Calculated properties

Crystal, Space group, Functional, Unit cell volume [Å³], Number of formula units Z, Volume per atom [Å³]
Cu4ZnCdO8, F-43m, SevenNet-l3i5 (machine-learned potential), 627.5, 4, 11.21